First-principles data

aluminum indium antimonide (Al3InSb4) [P-43m] | DFT-PBEsol | cell volume V: 244.3 Å³ | number of atoms in the cell: 8
Sr3In2 [C2/c] | DFT-r2SCAN | cell volume V: 740.4 Å³ | number of atoms in the cell: 20
NbMo2Si6 [I4/mmm] | DFT-r2SCAN | cell volume V (18 atoms): 247.7 Å³
Ba4Pt [P2/m] | r²SCAN+rVV10 | cell volume V: 261.8 Å³ | number of atoms in the cell: 5
barium bismuth niobium oxide (Ba2BiNbO6) [R-3] | DFT-PBEsol | cell volume V (hexagonal axes): 465.0 Å³ | number of atoms in the cell: 30
Zr2SiGeO8 [Imm2] | LAK | cell volume V: 261.7 Å³ | number of atoms in the cell: 24 | volume per atom: 10.90 Å³
intermetallic Pd5Hg [C2/m] | DFT (LDA) | cell volume V: 357.6 Å³ | number of formula units Z: 4
lithium manganese oxide (Li3MnO4) [Pmn2_1] | DFT-PBE | cell volume V: 171.5 Å³ | number of formula units Z: 2 | volume per atom: 10.72 Å³
MgZnO2 [P3m1] | PBEsol+U | cell volume V (4 atoms): 45.98 Å³
hafnium nickel phosphide (HfNiP) [P-6m2] | DFT-r2SCAN | cell volume V: 43.01 Å³ | number of formula units Z: 1
sodium strontium osmium sulfide (NaSr2OsS6) [Fm-3m] | DFT-PBE | cell volume V (40 atoms): 934.9 Å³ | volume per atom: 23.37 Å³
rutile TiO2 [P4_2/mnm] | GFN1-xTB (tight binding) | cell volume V (Z = 2): 55.60 Å³
Cs3BrI2 [C2/m] | DFT-PBEsol | cell volume V: 1043 Å³ | number of formula units Z: 4
ZnCuAgSiSe4 [I-4] | DFT-PBEsol | cell volume V: 353.6 Å³ | number of atoms in the cell: 16
NbBiTe3Se [Pmn2_1] | PBE+D3(BJ) | cell volume V (12 atoms): 346.7 Å³ | volume per atom: 28.89 Å³
Bi2Sc6SbS3 [C2/m] | PET-MAD-S 1.6 (machine-learned potential) | cell volume V (24 atoms): 516.6 Å³